DFT results

## rhombohedral BaRhZn₂ (space group R3m)
r2SCAN meta-GGA results
Ba-5d N(EF) per eV per Ba atom: 0.53
Rh-4d N(EF) per eV per Rh atom: 0.50
Zn-3d N(EF) per eV per Zn atom: 0.011

## trigonal Hf₃SSe₂Te₃ (space group P3m1)
rev-vdW-DF2 results
heat of formation: -1.13 eV atom⁻¹

## FeSeCl7 (space group P1)
r2SCAN+U+rVV10 results
Curie temperature: 4.1 K
magnetic transition temperature (MFA): 7.9 K
Weiss temperature: -8.4 K
width of the magnon spectrum: 0.81 meV

## Mg4Cu3In (space group P4/mmm)
r2SCAN+D3(BJ) results
average volume per atom: 16.4 Å³ per atom

## Ba2MgSn (space group Fm-3m)
r2SCAN meta-GGA results
unscreened Drude plasma frequency ħω_p: 1.94 eV
lowest volume plasmon energy Ep: 9.39 eV
solar absorptance of an opaque sample: 45 %
T_lum (film thickness 10 nm): 21 %
mean imaginary part of the interband dielectric function from 800 to 2500 nm: 22

## SrGaSn5 (space group Cmc21)
r2SCAN meta-GGA results
average volume per atom: 31.1 Å³ per atom

## LaNi2Ga5 (space group Immm)
r2SCAN meta-GGA results
intrinsic resistivity at 300 K: 16.0 μΩ cm

## Zr2CrPt (space group P4/mmm)
r2SCAN meta-GGA results
unscreened Drude plasma frequency ħω_p: 4.52 eV
lowest principal unscreened plasma frequency: 3.86 eV
lowest volume plasmon energy Ep: 11.29 eV
solar absorptance of an opaque sample: 41 %
T_lum (film thickness 10 nm): 18 %
width of the energy range where the principal components of Re ε differ in sign: 0.00 eV

## orthorhombic Lu₂O₄Sr (space group Pnma), hole carriers
r2SCAN+SOC results
thermopower at 300 K for a doping level of 1e+18 cm⁻³: 651 μV/K
thermopower at 300 K for a doping level of 1e+19 cm⁻³: 454 μV/K
thermopower at 300 K for a doping level of 1e+20 cm⁻³: 265 μV/K
thermopower at 300 K for a doping level of 1e+21 cm⁻³: 102 μV/K

## tetragonal GaPt₃ (space group P4/mbm)
r2SCAN meta-GGA results
computed energy gap including spin-orbit interaction: 0.00 eV

## triclinic In₃S₂SeTe (space group P1)
MS0 results
computed electronic band gap: 0.00 eV

## hexagonal GaLuO₃ (space group P6₃cm)
r2SCAN, harmonic results
r2SCAN wavenumber of the lowest Γ-point optical phonon (negative when imaginary): 76 1/cm
r2SCAN frequency of the highest-lying Γ phonon before the LO-TO correction: 720 1/cm
minimum r2SCAN phonon frequency at cell-doubling zone-boundary points (negative if imaginary): 50 1/cm
r²SCAN minimum phonon frequency (negative if imaginary, otherwise set to 0): 0 1/cm
ω_max (r2SCAN): 720 1/cm
first moment of the normalized r2SCAN phonon density of states: 347 1/cm

## KTlO2 (space group R-3m), interstitial O
HSE06 hybrid DFT results
trap level Et − Ev (0/1+): 0.81 eV
trap depth Ec − Et (0/1+): 1.27 eV

## orthorhombic BiC₂Y₄ (space group Cmcm)
r2SCAN meta-GGA results
electron count per formula unit in the interstitial region: 0.09

## hexagonal C₃Ta₂Zr (space group P6₃/mmc)
r2SCAN meta-GGA results
average volume per atom: 11.9 Å³ per atom

## orthorhombic BRe₃ (space group Cmcm)
r2SCAN0 results
remark: from a calculation that gave no moduli
stiffness matrix element C11: 660 GPa
stiffness matrix element C12: 310 GPa
stiffness matrix element C13: 332 GPa
stiffness matrix element C33: 638 GPa
stiffness matrix element C44: -31.6 GPa
stiffness matrix element C66: 264 GPa

## orthorhombic Mn₄SiV₃ (space group Pmmm)
r2SCAN meta-GGA results
remark: doubtful
unit-cell parameter a: 3.091 Å
cell parameter along the b axis: 4.145 Å
lattice parameter c: 8.328 Å
mass density: 6.235 g/cm3
average nearest-neighbor distance: 2.561 Å

## GaCrS3 (space group Pnma), at 300 K
r2SCAN meta-GGA results
50% quantile of the κL-weighted phonon frequency distribution: 53 1/cm
90% quantile of the κL-weighted phonon frequency distribution: 129 1/cm

## tetragonal NbNiO₆Rh (space group P4₂nm)
HSE06 hybrid DFT results
computed electronic band gap: 1.15 eV

## tetragonal Cl₂HTl (space group I4/mcm)
r2SCAN+rVV10 results
electron density-of-states effective mass: 0.38 m₀
CB effective density of states at 300 K: 5.9e+18 cm^-3
energy distance from the lowest conduction band to the next: 1.62 eV
hole effective mass mp*: 0.69 m₀
hole density-of-states effective mass: 0.68 m₀
effective density of states in the valence band at 300 K: 1.4e+19 cm^-3

## triclinic BiCl₈Mn₂Tl (space group P1̄)
r2SCAN+U+rVV10 shifted to the HSE06 gap results
energy at which direct absorption first reaches 1 per micrometre: 4.06 eV
computed absorption onset relative to the band gap: 0.09 eV
energy at which direct absorption first reaches 10 per micrometre: 4.36 eV
direct absorption coefficient at 589 nm: 0.00 per μm
ideal PCE at 0.5 μm absorber thickness (direct transitions only): 0.0 %

## monoclinic ordered Ba₃SiI₁.₅Cl₀.₅ (space group C2/m)
r2SCAN+rVV10 results
silicon electric field gradient (Vzz): 0.90 ×10²¹ V/m²
ηQ(Si): 0.54
chlorine electric field gradient (Vzz): -2.12 ×10²¹ V/m²
ηQ(Cl): 0.17
magnitude of e²qQ/h at the Cl site: 4.18 MHz
frequency of the uppermost Cl NQR line: 2.10 MHz

## rhombohedral C₃CeO₁₃PSr₃ (space group R3m)
HSE06 hybrid DFT results
max abs(m) in Ce atomic spheres: 0.94 μ_B

## zircon-type O₄SmV
r2SCAN meta-GGA results
stiffness coefficient c11: 243 GPa
stiffness coefficient c12: 43.3 GPa
stiffness coefficient c13: 84.7 GPa
stiffness coefficient c33: 318 GPa
stiffness coefficient c44: 44.8 GPa
stiffness coefficient c66: 12.6 GPa